Calculated properties

K2ZnSbS4H (space group P-1, no. 2), chlorine replacing sulfur, 2i Wyckoff site with reduced coordinates (0.01, 0.8, 0.29) by DFT-HSE06 => ε(+/0) − E_v 2.03 eV, E_c − ε(+/0) 1.66 eV, ε(0/-) − E_v 2.33 eV, E_c − ε(0/-) 1.36 eV
Na3SbO3 (space group I-43m, no. 217), oxygen interstitial by DFT-HSE06 => ε(0/-) − E_v 2.35 eV, E_c − ε(0/-) 1.73 eV, ε(-/2-) − E_v 3.05 eV, E_c − ε(-/2-) 1.03 eV
monoclinic zirconium dioxide (space group P21/c, no. 14), vacancy–titanium complex (V_Zr–Ti_Zr) by DFT-HSE06 (remark: the host may rearrange around Ti_Zr–v_Zr(-2); Ti_Zr–v_Zr can rearrange into a lower defect) => ε(2-/4-) − E_v 2.01 eV, E_c − ε(2-/4-) 3.20 eV
glassy In2O3, palladium replacing indium, arithmetic mean over sites by DFT-HSE06 (remark: this method failed its lab check; a learned potential made the glass) => ε(+/0) − E_v 1.57 eV, E_c − ε(+/0) 0.55 eV, ε(0/-) − E_v 1.84 eV, E_c − ε(0/-) 0.28 eV
Pb2B2O5 (space group P1, no. 1), oxygen interstitial by r2SCAN with HSE06 band edges (remark: further charges may be stable) => ε(0/-) − E_v 1.83 eV, E_c − ε(0/-) 1.94 eV, ε(-/2-) − E_v 1.85 eV, E_c − ε(-/2-) 1.92 eV
4H-SiC (space group P63mc), Al on Si's site next to Si on C's site by DFT-r2SCAN (remark: Al_Si–Si_C(+4) may not be converged) => ε(4+/+) − E_v -0.32 eV
α-potassium hydrogen difluoride (space group I4/mcm, no. 140), promethium replacing potassium by r2SCAN with HSE06 band edges (remark: 4f levels left out) => ε(2+/0) − E_v 7.29 eV, E_c − ε(2+/0) 2.11 eV
RuSi4P4 (space group P1, no. 1), sulfur replacing phosphorus, at (0.16, 0.02, 0.32), Wyckoff 1a by r2SCAN with HSE06 band edges (remark: further charges may be stable) => ε(+/-) − E_v 1.93 eV, E_c − ε(+/-) 0.32 eV
Be2GeSiAs4 (space group I-4, no. 82), aluminum replacing silicon by r2SCAN with HSE06 band edges => ε(0/-) − E_v 0.04 eV, E_c − ε(0/-) 1.21 eV
indium gallium zinc oxide (ZnInGaO4) (space group Cmcm, no. 63), fluorine replacing oxygen, 8f (0, 0.24, 0.51) by r2SCAN with HSE06 band edges => ε(+/0) − E_v 2.72 eV, E_c − ε(+/0) 0.02 eV
SnCdCu2Se3S (space group Cm, no. 8), copper vacancy by r2SCAN with HSE06 band edges => ε(0/-) − E_v 0.04 eV, E_c − ε(0/-) 0.70 eV
TlCdN3O6 (space group R3, no. 146), cadmium vacancy by DFT-HSE06 => ε(-/2-) − E_v 1.30 eV, E_c − ε(-/2-) 2.55 eV
brannerite-type zinc metavanadate, antisite zinc on the vanadium sublattice by r2SCAN with HSE06 band edges (remark: further charges may be stable) => ε(0/3-) − E_v 2.09 eV, E_c − ε(0/3-) 1.73 eV
Ca2HfO4 (space group Pbam), Nb on Hf's site by r2SCAN with HSE06 band edges => ε(0/-) − E_v 4.81 eV
DyNa3Cl6 (space group P21/c, no. 14), hydrogen at an interstitial site by r2SCAN+rVV10 with HSE06 band edges (remark: 4f levels left out) => ε(+/-) − E_v 3.77 eV, E_c − ε(+/-) 2.99 eV
monoclinic hafnia, silicon–magnesium complex (Si_Hf–Mg_Hf) by DFT-HSE06 (remark: the host may rearrange around Mg_Hf–Si_Hf(0)) => ε(0/2-) − E_v 1.63 eV, E_c − ε(0/2-) 4.06 eV